fluorite-type AuGa2, +2.4% strain along the [001] axis, no transverse cell relaxation
functional: GGA-PBEsol
ab-plane ρ × λ: 10.42 10⁻¹⁶ Ω m²
c-axis resistivity–mean free path product: 9.785 10⁻¹⁶ Ω m²
E(ε) − E(0): 3.098 meV per atom
longitudinal stress in uniaxial tension (+) or compression (−): 2.243 GPa

LiTi2Si2 (P4/mbm)
functional: r²SCAN
crystallographic density Dx: 3.52 g/cm^3
ΔE vs. competing phases: 174 meV per atom
E_coh per atom: 4.55 eV atom⁻¹
electronic DOS g(EF): 0.50 per eV per atom